Computed values

r2SCAN0 predicts that Ni2MnIn (space group Fm-3m) has a total spin moment of 6.01 μB per formula unit.
DFT-r2SCAN gives AgCuAl2S4 (space group I-4) a total spin moment of 0.00 μB per formula unit.
DFT-r2SCAN predicts that ScTaB4 (space group P6/mmm) has a total spin moment of 0.00 μB per formula unit.
r2SCAN+rVV10 predicts that iron telluride (space group Cmme) has a total spin moment of 0.00 μB per formula unit.
HISS gives L12 CrCo3 (space group Pm-3m) (remark: doubtful: the cell isn't fully relaxed) a total spin moment of 8.98 μB per formula unit.
r2SCAN+D4 predicts that PaXeF9 (space group P1) has a total spin moment of 0.00 μB per formula unit.
PBE0 gives Bi2Fe4O9 (space group Pbam) (remark: in its own antiferromagnetic order) a total spin moment of 0.00 μB per formula unit.
DFT-r2SCAN gives Na2LiMgB6C6 (space group R3) a total spin moment of 0.00 μB per formula unit.